Task: estimate the r²SCAN result for the (010) surface of ThOs2B2 [Fddd] (ending in B over ThOs2).
Answer: γ_surf 2.33 J m-2

Task: estimate the r²SCAN result for the (0001) surface of CaPbLaOF5 [P3m1] (remark: may be polar).
Answer: γ_surf 0.56 J m-2

Q: What does r²SCAN give for a (012)-oriented surface of SrAl2SiO3N2 [P212121, No. 19]?
A: The γ_surf is 1.73 J m-2.

Task: estimate the r²SCAN result for a (21-30)-oriented surface of RuAl6Ge2 (ruthenium aluminum germanide) [P-62m, No. 189].
Answer: γ_surf 0.93 J m-2

Task: estimate the r²SCAN result for a (100)-oriented surface of Bi4Cu4W7O29(SeO3) [P1, No. 1] (remark: perhaps lowered by a distortion).
Answer: γ_surf 0.44 J m-2

Task: estimate the r²SCAN result for a (110)-oriented surface of Sc3Zn3O (scandium zinc oxide) [Fd-3m, No. 227].
Answer: γ_surf 1.56 J m-2

Q: What does PBEsol+D3(BJ) give for the (111) surface of antifluorite Mg2Ge [Fm-3m] (11.0 Å film) (remark: doubtful: it includes the strain energy of another functional's geometry)?
A: The γ_surf is 0.92 J m-2.

Q: What does r²SCAN give for a (310)-oriented surface of Lu2Mo4Ga3C3 (lutetium molybdenum gallium carbide) [Cmcm, No. 63]?
A: The γ_surf is 1.90 J m-2.

Task: estimate the r²SCAN result for a (001)-oriented surface of Co5B16 (cobalt boride) [Pmma, No. 51] (terminated by B (out of 3 B) over B, 2 Co, half a plane of B, 2 B, 4 B, 2 B (out of 3 B) and 2 B).
Answer: γ_surf 2.60 J m-2

Q: What does r²SCAN give for the (100) surface of Nd3CuO6 [C2/m] (remark: may be polar)?
A: The γ_surf is 1.16 J m-2.

Q: What does r²SCAN give for a (001)-oriented surface of Cr3GaC (chromium gallium carbide) [Cmcm, No. 63]?
A: The γ_surf is 1.81 J m-2.

Q: What does r2SCAN+rVV10 give for a (0001)-oriented surface of Be2(NH3)B4N4F4 [P3, No. 143]?
A: The γ_surf is 0.19 J m-2.

Task: estimate the r²SCAN result for a (11-20)-oriented surface of ZnAlPS [R3m, No. 160].
Answer: γ_surf 0.79 J m-2

Task: estimate the r²SCAN result for a (331)-oriented surface of intermetallic Os2NbGa [Fm-3m, No. 225].
Answer: γ_surf 2.88 J m-2

Task: estimate the PET-OMat-S (machine-learned potential) result for a (10-11)-oriented surface of rhombohedral V2O3 (6.0 Å thick).
Answer: γ_surf 1.68 J m-2

Task: estimate the r²SCAN result for a (001)-oriented surface of CaTcF6 (calcium technetium fluoride) [Fm-3m, No. 225] (8.3 Å thick).
Answer: γ_surf 0.28 J m-2

Task: estimate the r²SCAN result for a (10-12)-oriented surface of CaMg2N2 (calcium magnesium nitride) [P-3m1, No. 164] (terminated by half a plane of Ca over Mg).
Answer: γ_surf 1.25 J m-2

Q: What does r2SCAN+D4 give for the (101) surface of La3NS3 [Pnma]?
A: The γ_surf is 0.71 J m-2.

Task: estimate the r2SCAN+U result for a (10-10)-oriented surface of Ni4Nb2O9 (nickel niobium oxide) [P-3c1, No. 165].
Answer: γ_surf 1.20 J m-2

Task: estimate the r²SCAN result for a (010)-oriented surface of UMoO6 (uranium molybdenum oxide) [P21/c, No. 14].
Answer: γ_surf 0.33 J m-2

Q: What does r²SCAN give for a (11-1)-oriented surface of Be8Cd8Ge16BiP31 [P1, No. 1]?
A: The γ_surf is 0.81 J m-2.

Q: What does r²SCAN give for a (103)-oriented surface of RbZn2Sb2 (rubidium zinc antimonide) [I4/mmm, No. 139]?
A: The γ_surf is 0.33 J m-2.

Task: estimate the r²SCAN result for a (201)-oriented surface of HoRhO3 perovskite.
Answer: γ_surf 1.93 J m-2

Task: estimate the r²SCAN result for the (121) surface of NbW3Mo2 [Imma].
Answer: γ_surf 3.47 J m-2

Task: estimate the r²SCAN result for a (001)-oriented surface of Cr3Au2Si6 (chromium gold silicide) [Immm, No. 71] (spin-restricted).
Answer: γ_surf 0.97 J m-2

Task: estimate the PBEsol result for a (10-11)-oriented surface of Li6Al2Si (lithium aluminum silicide) [P-3m1, No. 164].
Answer: γ_surf 0.89 J m-2

Task: estimate the r²SCAN result for a (210)-oriented surface of ScAlTeO6 [P42nm, No. 102] (remark: may be polar).
Answer: γ_surf 1.60 J m-2

Q: What does r²SCAN give for a (010)-oriented surface of beta-BiF3 (terminated by F over BiF)?
A: The γ_surf is 0.53 J m-2.

Task: estimate the r²SCAN result for a (10-14)-oriented surface of LaNdAl2O6 (lanthanum neodymium aluminum oxide) [R32, No. 155].
Answer: γ_surf 1.51 J m-2

Task: estimate the r²SCAN result for the (112) surface of Mo4FeB3 [I4/mcm].
Answer: γ_surf 3.25 J m-2

Task: estimate the r2SCAN+rVV10 result for a (11-20)-oriented surface of InSbTe3 [R3m, No. 160].
Answer: γ_surf 0.43 J m-2

Task: estimate the r²SCAN result for a (10-11)-oriented surface of intermetallic FeCo3Ga2 [P-3m1, No. 164] (terminated by half a plane of Ga over 3 Co).
Answer: γ_surf 2.40 J m-2